Co5Pd4 (space group I4/mmm) by PBEsol+DMFT => highest long-lived on-site d-electron moment in the paramagnetic (PM) phase 1.616 μB, largest unscreened (instantaneous) d-shell local moment 1.888 μB, QP mass enhancement 4.854
Mn2Zr2CSn2 (space group I4/mmm), on the lattice of Mn2Zr2CGe2 by PBEsol+DMFT => highest long-lived on-site d-electron moment in the paramagnetic (PM) phase 0.951 μB, largest unscreened (instantaneous) d-shell local moment 2.077 μB, QP mass enhancement 2.290
Ni5Co6Ir (space group Cmmm) by PBEsol+DMFT => highest long-lived on-site d-electron moment in the paramagnetic (PM) phase 1.054 μB, largest unscreened (instantaneous) d-shell local moment 1.695 μB, QP mass enhancement 2.543
TaNb2WSe8 (space group P-6m2) by PBEsol+DMFT => highest long-lived on-site d-electron moment in the paramagnetic (PM) phase 0.266 μB, largest unscreened (instantaneous) d-shell local moment 1.712 μB, QP mass enhancement 1.119
Al2Co2Ti (space group R3m), -3% uniaxial strain along [0001] by PBEsol+DMFT => highest long-lived on-site d-electron moment in the paramagnetic (PM) phase 0.383 μB, largest unscreened (instantaneous) d-shell local moment 1.644 μB, QP mass enhancement 1.555
PtCo3 (space group I4/mmm), -4.5% uniaxial strain along [001], other dimensions held by PBEsol+DMFT => highest long-lived on-site d-electron moment in the paramagnetic (PM) phase 0.755 μB, largest unscreened (instantaneous) d-shell local moment 1.616 μB, QP mass enhancement 2.082
Ni2PtPdGeSi (space group P4mm) by PBEsol+DMFT => highest long-lived on-site d-electron moment in the paramagnetic (PM) phase 0.000 μB, largest unscreened (instantaneous) d-shell local moment 0.959 μB, QP mass enhancement 1.100
cubic BaFeO3 (space group Pm-3m), -1.2% uniaxial strain along [001] by PBEsol+DMFT => highest long-lived on-site d-electron moment in the paramagnetic (PM) phase 3.804 μB, largest unscreened (instantaneous) d-shell local moment 3.961 μB
Al3PtTi2 (space group P63/mmc), +3% biaxial strain in the (0001) plane by PBEsol+DMFT => highest long-lived on-site d-electron moment in the paramagnetic (PM) phase 0.460 μB, largest unscreened (instantaneous) d-shell local moment 1.696 μB, QP mass enhancement 1.352
AuCo5 (space group Cmmm) by PBEsol+DMFT => highest long-lived on-site d-electron moment in the paramagnetic (PM) phase 1.420 μB, largest unscreened (instantaneous) d-shell local moment 1.795 μB, QP mass enhancement 3.406
TiSc2N2 (space group R-3m), on the lattice of Sc2ZrN2 by PBEsol+DMFT => highest long-lived on-site d-electron moment in the paramagnetic (PM) phase 0.087 μB, largest unscreened (instantaneous) d-shell local moment 1.428 μB, QP mass enhancement 1.068
Cu3Co4 (space group I4/mmm), -3% uniaxial strain along [100] by PBEsol+DMFT => highest long-lived on-site d-electron moment in the paramagnetic (PM) phase 0.802 μB, largest unscreened (instantaneous) d-shell local moment 1.601 μB, QP mass enhancement 2.297
Cu3Ni2Co2 (space group Imm2), -1% uniaxial strain along [001] by PBEsol+DMFT => highest long-lived on-site d-electron moment in the paramagnetic (PM) phase 1.299 μB, largest unscreened (instantaneous) d-shell local moment 1.723 μB, QP mass enhancement 3.373
(001) Ni4S surface (space group P-421c), 7.5 Å film by PBEsol+DMFT => highest long-lived on-site d-electron moment in the paramagnetic (PM) phase 0.691 μB, largest unscreened (instantaneous) d-shell local moment 1.035 μB, QP mass enhancement 3.739
Al6Ga2Mn (space group P-62m) by PBEsol+DMFT => highest long-lived on-site d-electron moment in the paramagnetic (PM) phase 0.272 μB, largest unscreened (instantaneous) d-shell local moment 1.846 μB, QP mass enhancement 1.135
Ir6MoMn (space group P-6m2), 1 + 1 superlattice by PBEsol+DMFT => highest long-lived on-site d-electron moment in the paramagnetic (PM) phase 2.486 μB, largest unscreened (instantaneous) d-shell local moment 3.050 μB